Computed values

MgZn2Ga2 (#139) by r2SCAN -> unscreened plasma energy of free electrons 7.42 eV, least unscreened plasma energy over polarisations 4.30 eV, lowest plasmon 13.13 eV, plasmonic quality −ε1/ε2 at 633 nm 0.22, sunlight absorbed by an opaque piece 27 %, daylight through a 10 nm film 7 %
Y4Fe3Al16 (#123) by r2SCAN -> shear modulus 67.6 GPa, Young's modulus 162 GPa, Poisson ratio 0.20, density 3.87 g/cm³, hydrostatic bulk modulus 88.4 GPa, universal anisotropy index 0.07
K5GaSn2 (#11) by r2SCAN -> theoretical least direct gap 0.64 eV, theoretical band gap with spin-orbit coupling 0.42 eV
BaZnOTe (#186), at 300 K by r2SCAN+rVV10 -> median free path (heat carriers) 20 nm, median speed (heat carriers) 1.7 km/s, median lifetime (heat carriers) 11 ps
ScMnCoSi2 (I-4m2) by r2SCAN -> electrons per atom (filled shells, Sc 3d) 1.9, band centre from the Fermi level (filled shells, Sc 3d) -2.30 eV, electrons per atom (filled shells, Mn 3d) 5.8, band centre from the Fermi level (filled shells, Mn 3d) -2.85 eV, electrons per atom (filled shells, Co 3d) 8.0, band centre from the Fermi level (filled shells, Co 3d) -2.16 eV
HfPd3Au2 (#65) by PBEsol -> formation energy -0.6 eV per atom
MnHCl3 (#2) by r2SCAN+U+rVV10 -> magnetic moment 0.0 μB per atom
Ca3ScSn12 (#123) by r2SCAN -> plasma frequency 4.57 eV, rms Fermi velocity 7.65 ×10⁵ m/s, resistivity times mean free path 19.5 ×10⁻¹⁶ Ω m², lowest plasma frequency 4.33 eV, highest plasma frequency 4.68 eV, resistivity times mean free path along best axis 18.7 ×10⁻¹⁶ Ω m²